First-principles data

tetragonal BaGaAlSe4 in #125 by r²SCAN+rVV10 (remark: without LO-TO splitting) -> highest optical phonon frequency at Γ 397 cm-1
triclinic La2SiO4(CO3) in #2 by r2SCAN meta-GGA (remark: without LO-TO splitting) -> highest optical phonon frequency at Γ 1466 cm-1
rhombohedral YInSe2 in #160 by DFT (PBEsol) (remark: without LO-TO splitting) -> highest optical phonon frequency at Γ 197 cm-1
hexagonal NaCuS in #194 by vdW-DF2 (remark: without LO-TO splitting) -> highest optical phonon frequency at Γ 202 cm-1
monoclinic Ag4BiF7 in #12 by r²SCAN+rVV10 (remark: has imaginary modes; without LO-TO splitting) -> highest optical phonon frequency at Γ 440 cm-1
MgSiAs2 in Pna21 by r2SCAN meta-GGA (remark: without LO-TO splitting) -> highest optical phonon frequency at Γ 406 cm-1
orthorhombic Al4NAs3 in #38 by GFN1-xTB (tight binding) (remark: doubtful: it relaxed to a cell whose proportions differ from the given one's by over 8%; without LO-TO splitting) -> highest optical phonon frequency at Γ 469 cm-1
tetragonal NbRuMo2 in #123 by PET-OMAD-S (machine-learned potential) (remark: without LO-TO splitting) -> highest optical phonon frequency at Γ 251 cm-1